{"compound": "orthorhombic BaEr2NiO5", "space_group": "Immm", "method": "r2SCAN+U", "phonon contribution to the entropy (T = 50 K) [J/(mol K)]": 18.9, "phonon contribution to the entropy (T = 100 K) [J/(mol K)]": 65.7, "phonon contribution to the entropy (T = 200 K) [J/(mol K)]": 154.8, "phonon contribution to the entropy (T = 298 K) [J/(mol K)]": 224.1, "phonon contribution to the entropy (T = 600 K) [J/(mol K)]": 366.3, "phonon contribution to the entropy (T = 1000 K) [J/(mol K)]": 477.0}
{"compound": "hexagonal HfPdAs", "space_group": "P-62m", "method": "r²SCAN", "phonon contribution to the entropy (T = 50 K) [J/(mol K)]": 17.1, "phonon contribution to the entropy (T = 100 K) [J/(mol K)]": 47.1, "phonon contribution to the entropy (T = 200 K) [J/(mol K)]": 90.6, "phonon contribution to the entropy (T = 298 K) [J/(mol K)]": 118.8, "phonon contribution to the entropy (T = 600 K) [J/(mol K)]": 169.8, "phonon contribution to the entropy (T = 1000 K) [J/(mol K)]": 207.9}
{"compound": "hexagonal Rb2Te2", "space_group": "P-62m", "method": "r2SCAN+rVV10", "phonon contribution to the entropy (T = 50 K) [J/(mol K)]": 58.8, "phonon contribution to the entropy (T = 100 K) [J/(mol K)]": 115.6, "phonon contribution to the entropy (T = 200 K) [J/(mol K)]": 180.8, "phonon contribution to the entropy (T = 298 K) [J/(mol K)]": 220.0, "phonon contribution to the entropy (T = 600 K) [J/(mol K)]": 289.2, "phonon contribution to the entropy (T = 1000 K) [J/(mol K)]": 340.0}
{"compound": "spinel MgSc2S4", "method": "r²SCAN", "phonon contribution to the entropy (T = 50 K) [J/(mol K)]": 10.5, "phonon contribution to the entropy (T = 100 K) [J/(mol K)]": 44.8, "phonon contribution to the entropy (T = 200 K) [J/(mol K)]": 121.1, "phonon contribution to the entropy (T = 298 K) [J/(mol K)]": 179.9, "phonon contribution to the entropy (T = 600 K) [J/(mol K)]": 294.7, "phonon contribution to the entropy (T = 1000 K) [J/(mol K)]": 382.2}